Computed values

crystal & space group & functional & remark & result \\
\hline
In$_5$Se$_6$ & #12 & r2SCAN+rVV10 & - & unit cell volume (22 atoms) 553.1 Å³; volume per atom 25.14 Å³ \\
wurtzite InSb & P63mc & DFT-PBEsol & - & volume of the unit cell 137.0 Å³; number of atoms in the cell 4 \\
Ti2Co8NiGa & P3m1 & MACE-MPA-0 (machine-learned potential) & - & volume of the conventional unit cell (Z = 1) 145.9 Å³ \\
YLuSbTe & #12 & DFT-r2SCAN & - & unit-cell volume 459.7 Å³; number of atoms in the cell 16; volume per atom 28.73 Å³ \\
V$_4$MoMn$_5$ & #123 & DFT-r2SCAN & - & cell volume V 133.7 Å³; number of formula units Z 1 \\
MgS$_2$ & #113 & HSEsol & - & unit cell volume (6 atoms) 116.1 Å³ \\
InAl$_3$As$_3$Sb & #156 & DFT-PBEsol & - & cell volume V (8 atoms) 205.2 Å³ \\
CdZnO$_2$ & #141 & SevenNet-0 (machine-learned potential) & - & unit-cell volume 192.4 Å³; number of formula units Z 4 \\
BiGa2AlN4 & I-4 & DFT-HSE06 & - & unit-cell volume (16 atoms) 208.4 Å³ \\
InGaPAs & #8 & GFN1-xTB (tight binding) & - & unit cell volume 195.4 Å³; number of formula units Z 2 \\
spinel ZnFe$_2$O$_4$ & #227 & DFT-PBEsol & not the ground state & conventional cell volume 576.9 Å³; number of atoms in the cell 56 \\
Tl2ThSnS4 & P2/m & DFT-r2SCAN & - & volume of the unit cell (Z = 1) 225.8 Å³; volume per atom 28.23 Å³ \\